## barium yttrium copper sulfide BaYCuS3 (space group P2_1/m)
r²SCAN results
zz component of the Ba electric-field-gradient tensor in its principal axis system: -4.73 ×10²¹ V/m²
η_Q(Ba): 0.18
magnitude of the Ba quadrupole coupling constant: 27.0 MHz
highest nuclear quadrupole resonance frequency of barium: 13.6 MHz
zz component of the Y electric-field-gradient tensor in its principal axis system: 1.89 ×10²¹ V/m²
η_Q(Y): 0.76